Simulation summary

We ran r²SCAN with HSE06 band edges on interstitial Si (Si_{i}) in SrSiN2 in P21/c, monoclinic (at the defect's most favorable μ limit) (remark: further charges may be stable) and found that its E_f(q = +4, E_F = E_VBM) is 0.22 eV, its E_f(q = +2, E_F = E_VBM) is 1.61 eV, its E_f(q = +1, E_F = E_VBM) is 3.55 eV and its E_f(q = 0, E_F = E_VBM) is 6.09 eV.